DFT results

Crystal & Symmetry & Method & Result \\
\hline
hafnium titanium phosphide (HfTi$_{3}$P$_{4}$) & No. 221 & GGA-PBEsol & cell volume V 125.8 Å³; number of atoms in the cell 8 \\
NaCaP & F-43m & r2SCANh & unit cell volume (12 atoms) 308.8 Å³ \\
HgTe & P42/mnm & r2SCAN+rVV10 & volume of the conventional unit cell 293.6 Å³; number of formula units Z 4 \\
intermetallic MnCo & No. 123 & PBE+rVV10L & cell volume 21.21 Å³; number of atoms in the cell 2; volume per atom 10.60 Å³ \\
intermetallic Hf$_{4}$Pt$_{4}$Zn$_{3}$Cd & No. 2 & r²SCAN & cell volume (12 atoms) 208.7 Å³ \\
titanium palladium germanide (TiPdGe) & No. 189 & r2SCAN-L & conventional cell volume (9 atoms) 141.7 Å³ \\
C1 Ge1 Pb2 & No. 8 & r²SCAN & unit cell volume 572.8 Å³; number of formula units Z 6 \\
A15 Cr$_{3}$Si & - & HSE & unit cell volume (8 atoms) 88.05 Å³; volume per atom 11.01 Å³ \\